Calculated properties

formula	space group	case	theory	work function [eV]
CaFeC	P4/nmm	(101) surface, 12.6 Å film	GGA-PBEsol	3.85
(20$\bar{1}$) Ir$_{2}$La$_{6}$Te$_{3}$Se surface	#12	top layer Te, then Te and 3 La	r²SCAN+rVV10	5.17
(010) Al$_{5}$GaCo$_{6}$ surface	#65	6.0 Å thick film	GGA-PBEsol	4.93
(11$\bar{2}$0) tantalum hemicarbide surface	#162	10.7 Å thick film	r²SCAN	3.66